Computed values

FeRh6Pt2 (P42/mnm) | HSE | computed E<sub>gap</sub>: 0.00 eV
CaLa<sub>2</sub>Mg (P4mm) | r²SCAN | worst-axis ρ<sub>0λ</sub>: 22.7 ×10⁻¹⁶ Ω m²
Pd5SbSe2 (I4/mmm) | r2SCAN+rVV10 | elastic modulus (E): 47.5 GPa | Poisson's ratio σ: 0.34 | mass per unit volume: 9.19 g/cm³ | bulk modulus under hydrostatic loading: 47.6 GPa
FePt<sub>2</sub>O<sub>6</sub> (P-31m) | r²SCAN (remark: metallic, and in good metals electrons carry most of the heat) | bulk/shear modulus ratio: 2.44 | longitudinal speed of sound: 5.65 km s⁻¹ | transverse speed of sound: 2.91 km s⁻¹ | average speed of sound: 3.26 km s⁻¹ | Debye temperature: 441 K | minimum lattice thermal conductivity: 1.3 W/(m K)
Y5As4Se (Immm) | r²SCAN | visible light transmittance of a 10 nm film: 46 % | spectral extent of optical hyperbolicity: 0.00 eV | absorptive part ε<sub>2</sub> of the interband dielectric function averaged from 800 to 2500 nm: 1.1
FeB-type LaCu | r²SCAN | La 5d contribution to N(E<sub>F</sub>) in states per eV per La atom: 0.84 | La 4f contribution to N(E<sub>F</sub>) in states per eV per La atom: 0.076 | Cu 3d contribution to N(E<sub>F</sub>) in states per eV per Cu atom: 0.061
Ga<sub>3</sub>Al<sub>3</sub>As<sub>2</sub>Sb<sub>4</sub> (P3m1) | DFT-LDA | computed E<sub>gap</sub>: 0.00 eV
Au<sub>3</sub>AlRh<sub>2</sub>S<sub>6</sub> (C2/m) | PET-OMAD-S (machine-learned potential) | compression modulus: 99 GPa